First-principles data

r2SCAN+rVV10 predicts that Fr<sub>2</sub>HfS<sub>3</sub> (Cmcm, no. 63) has a unit cell volume of 816.5 Å³ and a number of atoms in the cell of 24.
r2SCAN+U gives EuAmZrTiO6 (F-43m) a volume of the conventional unit cell (Z = 4) of 521.2 Å³.
optB88-vdW predicts that carbon diselenide (P4<sub>2</sub>/mnm, no. 136) has a volume of the unit cell of 180.6 Å³ and a number of formula units Z of 2.
r2SCAN gives Ca<sub>2</sub>Ag<sub>6</sub>Sn (C2/m, no. 12) a unit cell volume (18 atoms) of 390.2 Å³ and a volume per atom of 21.68 Å³.
SevenNet-0 (machine-learned potential) gives corundum-type thallic oxide a volume of the conventional unit cell (hexagonal axes, 30 atoms) of 452.0 Å³.
r2SCAN predicts that Mg<sub>6</sub>IrAg<sub>2</sub> (P-3m1, no. 164) has a cell volume (9 atoms) of 164.5 Å³ and a volume per atom of 18.28 Å³.
r2SCAN+U gives BaSr<sub>11</sub>Fe<sub>8</sub>O<sub>24</sub> (P4mm, no. 99) a unit cell volume of 614.7 Å³ and a number of formula units Z of 1.
HSE06 gives Ag<sub>2</sub>InAlSe<sub>2</sub>S<sub>2</sub> (C2, no. 5) a volume of the conventional unit cell (16 atoms) of 395.2 Å³ and a volume per atom of 24.70 Å³.
r2SCAN+rVV10 gives TaSiCl<sub>8</sub> (P-1, no. 2) a unit cell volume of 532.4 Å³ and a number of atoms in the cell of 20.
r2SCAN predicts that NaSbS2 (Cc) has a unit cell volume (Z = 4) of 406.1 Å³.
r2SCAN gives HfTiSb (I4/mmm, no. 139) a unit cell volume of 241.3 Å³ and a number of atoms in the cell of 12.
r2SCAN+U+rVV10 gives Ca<sub>2</sub>NiO<sub>2</sub>Cl<sub>2</sub> (I4/mmm, no. 139) a cell volume (Z = 2) of 220.9 Å³ and a volume per atom of 15.78 Å³.
PBE gives LaPt<sub>2</sub>B (P6<sub>2</sub>22, no. 180) a unit cell volume of 215.3 Å³ and a number of formula units Z of 3.
r2SCAN gives Au<sub>5</sub>Ag<sub>4</sub>Zn (P4/mmm, no. 123) a unit-cell volume (10 atoms) of 170.2 Å³.
r2SCAN-L gives MgMoN<sub>2</sub> (P6<sub>3</sub>/mmc, no. 194) a volume of the unit cell of 77.47 Å³ and a number of formula units Z of 2.
r2SCAN+U gives Na3Ni2AlO6 (C2) a unit cell volume (Z = 2) of 231.6 Å³.